{"formula": "Lu₂SmNdO₆", "sg": "P2₁/m", "xc": "GGA-PBE", "conventional cell volume [Å³]": 288.2, "number of atoms in the cell": 20, "volume per atom [Å³]": 14.41}